Cs3Sc2Cl9 (R-3c); r2SCAN+rVV10; CBM effective mass: 11.00 m_0
calcium cadmium zinc telluride (Ca₂CdZn₂Te₅) (I4̄m2); MS-PBEl; CBM effective mass: 0.18 m_0
cesium rubidium copper antimonide (CsRb₄CuSb₂) (R3̄m); r2SCAN+rVV10; CBM effective mass: 0.23 m_0
Ca2AgFeO3Se (P4/nmm); r2SCAN meta-GGA; CBM effective mass: 12.00 m_0
NbTeS₄ (P1̄); r2SCAN+rVV10; CBM effective mass: 0.91 m_0
barium lead hafnium oxide (BaPbHf₂O₆) (Fm3̄m); HSE06 hybrid DFT; CBM effective mass: 0.37 m_0
cesium technetium hydride (Cs₂TcH₉) (P6̄2m); r2SCAN meta-GGA; CBM effective mass: 2.20 m_0
cadmium hafnium nitride (CdHfN₂) (I4₁/amd), in the unit cell of ZnHfN₂; GGA-PBEsol; CBM effective mass: 0.51 m_0
thallium neptunium plutonium sulfide (Tl₂NpPu₂S₆) (C2/m); r2SCAN+rVV10; CBM effective mass: 6.30 m_0
RaFeIO6 (P312); r2SCAN meta-GGA; CBM effective mass: 2.50 m_0
RbMnCl₃·2H₂O (P1̄); r2SCAN+U; CBM effective mass: 0.49 m_0
rubidium holmium selenide (RbHoSe₂) (R3̄m); r2SCAN+rVV10; CBM effective mass: 0.50 m_0